DFT results

With MACE-MPA-0 (machine-learned potential), we obtain for monoclinic CdCu2SSnTe3 (Cm) a G_VRH of 15.55 GPa, a Hill Young's modulus E_H of 41.70 GPa, a Hill-averaged Poisson ratio of 0.341, a polycrystalline longitudinal sound velocity of 3.390 km s⁻¹, a speed of sound (shear waves, polycrystal) of 1.665 km s⁻¹ and a θ_D from the mean sound velocity of 182.0 K.
Calculations on monoclinic Co2GeLaSiZr (P2/c) (2/2 superlattice) with MACE-MPA-0 (machine-learned potential) yield a G_VRH of 58.43 GPa, a Hill Young's modulus E_H of 148.9 GPa, a Hill-averaged Poisson ratio of 0.274, a polycrystalline longitudinal sound velocity of 5.260 km s⁻¹, a speed of sound (shear waves, polycrystal) of 2.933 km s⁻¹ and a θ_D from the mean sound velocity of 369.1 K.